Computed values

We ran r²SCAN+U on Mo₂CaBa₃O₉ in C2 (evaluated at temperature T = 300 K) and found that its cubic forces at classical thermal displacements percent of harmonic is 17, its four phonon percent of heat carrying phonons scattering is 10 and its tunnelling percent of conductivity is 20.